First-principles data

Task: estimate the r²SCAN+rVV10 result for Y4PI5 in No. 12.
Answer: E above hull 6 meV/atom, cohesive energy per atom 4.37 eV atom⁻¹, DOS at the Fermi level 0.28 per eV per atom, bare electronic specific heat coefficient γ 6.7 mJ/(mol K²), calculated density 5.27 g cm⁻³ and formation enthalpy with spin-orbit coupling -1.540 eV atom⁻¹

Task: estimate the PET-OMAD-S (machine-learned potential) result for PbAg2Se2 in No. 164.
Answer: entropy S at T = 298.15 K 253.85 J/(mol K)

Q: What does r2SCAN meta-GGA give for TiMoSi4 in No. 12?
A: The E above hull is 99 meV/atom, the cohesive energy per atom is 5.24 eV atom⁻¹, the DOS at the Fermi level is 0.30 per eV per atom, the bare electronic specific heat coefficient γ is 4.20 mJ/(mol K²) and the calculated density is 5.18 g cm⁻³.

Q: What does r2SCAN meta-GGA give for Ba3CaSn2O9 in No. 164?
A: The E above hull is 115 meV/atom, the cohesive energy per atom is 5.06 eV atom⁻¹, the DOS at the Fermi level is 0.44 per eV per atom, the bare electronic specific heat coefficient γ is 15.8 mJ/(mol K²), the calculated density is 6.07 g cm⁻³ and the formation enthalpy with spin-orbit coupling is -2.371 eV atom⁻¹.

Task: estimate the r2SCAN meta-GGA result for Hf6In5Sb in No. 65.
Answer: E above hull 84 meV/atom, cohesive energy per atom 4.64 eV atom⁻¹, DOS at the Fermi level 0.51 per eV per atom, bare electronic specific heat coefficient γ 14.5 mJ/(mol K²), calculated density 11.4 g cm⁻³ and formation enthalpy with spin-orbit coupling -0.249 eV atom⁻¹

Task: estimate the r2SCAN meta-GGA result for Y3Co2In3 in No. 38.
Answer: E above hull 110 meV/atom, cohesive energy per atom 3.98 eV atom⁻¹, DOS at the Fermi level 0.59 per eV per atom, bare electronic specific heat coefficient γ 11.12 mJ/(mol K²) and calculated density 6.72 g cm⁻³

Task: estimate the PBEsol+DMFT result for L12 Pd3Sn in No. 221 (biaxially strained by +1.2% in the (001) plane).
Answer: electronic heat capacity coefficient 1.596 mJ/(mol K²)

Task: estimate the r2SCAN meta-GGA result for Cr5B3 in No. 140.
Answer: heat capacity Cp at 300 K 152.8 J/(mol K), heat capacity per unit mass at 300 K 0.524 J/g·K and electronic specific heat Cel 4.0 J/(mol K)

Task: estimate the PBEsol+DMFT result for RuPtPdNi5 in No. 123.
Answer: electronic heat capacity coefficient 39.560 mJ/(mol K²)

Q: What does r2SCAN meta-GGA give for CuZn2MnSe4 in No. 121?
A: The phonon entropy Sph(50 K) is 42.4 J/(mol K), the phonon entropy Sph(100 K) is 112.8 J/(mol K), the phonon entropy Sph(200 K) is 224.0 J/(mol K), the phonon entropy Sph(298 K) is 297.6 J/(mol K), the phonon entropy Sph(600 K) is 433.6 J/(mol K) and the phonon entropy Sph(1000 K) is 534.4 J/(mol K).

Task: estimate the PBEsol+DMFT result for HfFeIr2 in No. 123.
Answer: electronic heat capacity coefficient 37.752 mJ/(mol K²)

Q: What does PET-OMAD-S (machine-learned potential) give for Ca4SSe3 in P4/mmm?
A: The entropy S at T = 298.15 K is 269.28 J/(mol K).